{"compound": "CuSn2As3", "space_group": "Cc", "system": "at 600 K", "method": "r²SCAN+rVV10", "wavenumber below which vibrational modes carry 50% of the heat current [1/cm]": 36, "wavenumber below which vibrational modes carry 90% of the heat current [1/cm]": 82}
{"compound": "Cs₂HoYSe₄", "space_group": "P2/m, no. 10", "method": "r²SCAN+rVV10 shifted to the HSE06 gap", "index of refraction at 589 nm for light polarized perpendicular to the ab-plane": 2.36, "refractive index n along [010] at λ = 589 nm": 2.45, "RI at 589 nm (along a)": 2.45}